## KPdF6 (R-3)
r2SCAN results
volume of the unit cell (hexagonal axes, Z = 3): 336.0 Å³

## LiLuCuAl intermetallic (F-43m)
r2SCAN results
volume of the unit cell: 257.6 Å³
number of formula units Z: 4

## Nb₆AlBi (P4/nmm)
r2SCAN results
volume of the unit cell (16 atoms): 312.3 Å³

## SrYPt2As2 (P63/mmc)
r2SCAN results
volume of the unit cell (Z = 2): 264.0 Å³

## Hf<sub>2</sub>Pt<sub>2</sub>ZnHg intermetallic (P-1)
PBEsol results
volume of the unit cell: 105.5 Å³
number of atoms in the cell: 6

## YScO<sub>3</sub> (yttrium scandium oxide) (Imma)
r2SCAN results
volume of the unit cell: 250.1 Å³
number of formula units Z: 4

## KGaPbS4 (I-4)
r2SCAN results
volume of the unit cell: 416.4 Å³
number of atoms in the cell: 14

## SrBa<sub>3</sub>S<sub>4</sub> (strontium barium sulfide) (P4/mmm)
PET-OMAD-S (machine-learned potential) results
volume of the unit cell: 245.6 Å³
number of atoms in the cell: 8
volume per atom: 30.70 Å³

## Sn2GeAs2 (R-3m)
vdW-DF3-opt2 results
volume of the unit cell (hexagonal axes, Z = 3): 359.4 Å³

## quartz-type GeO<sub>2</sub>
PBEsol results
volume of the unit cell (Z = 3): 122.5 Å³
volume per atom: 13.61 Å³

## AlHgCdCuS₄ (I4̄)
PET-MAD-S 1.6 (machine-learned potential) results
volume of the unit cell: 347.2 Å³
number of formula units Z: 2
volume per atom: 21.70 Å³

## TaCo<sub>4</sub>Si<sub>5</sub> (tantalum cobalt silicide) (P4/mmm)
r2SCAN results
volume of the unit cell: 113.0 Å³
number of atoms in the cell: 10

## Na<sub>2</sub>SrBr<sub>4</sub> (sodium strontium bromide) (C2/m)
r2SCAN results
volume of the unit cell (Z = 2): 455.7 Å³

## CaZn<sub>3</sub>Cu<sub>2</sub> intermetallic (Cmmm)
LDA results
volume of the unit cell: 180.1 Å³
number of atoms in the cell: 12

## SiP2O7 (Pa-3)
PBE0 results
volume of the unit cell (40 atoms): 451.2 Å³

## Ga5P2As3 (R3m)
RPBE results
volume of the unit cell (hexagonal axes): 714.9 Å³
number of formula units Z: 3

## TaAu (P4/nmm)
HSE06 results
volume of the unit cell: 70.33 Å³
number of formula units Z: 2

## In<sub>5</sub>GaP<sub>5</sub>Sb (P3m1)
PBE results
volume of the unit cell (Z = 1): 328.0 Å³

## Ti<sub>5</sub>VC<sub>6</sub> (titanium vanadium carbide) (C2/m)
r2SCAN results
volume of the unit cell (Z = 2): 237.6 Å³

## spinel ZnIn<sub>2</sub>O<sub>4</sub>
r2SCAN+U results
volume of the unit cell: 711.2 Å³
number of atoms in the cell: 56

## CoTe<sub>5</sub> (cobalt telluride) (Cmmm)
LDA results
volume of the unit cell (Z = 2): 322.8 Å³

## W<sub>3</sub>Ta intermetallic (P2/m)
PBE results
volume of the unit cell: 66.27 Å³
number of formula units Z: 1

## IrRh3 (I4/mmm)
HISS results
volume of the unit cell: 107.7 Å³
number of atoms in the cell: 8

## TaNbMo<sub>2</sub> intermetallic (Fm-3m)
PBEsol results
volume of the unit cell (16 atoms): 260.9 Å³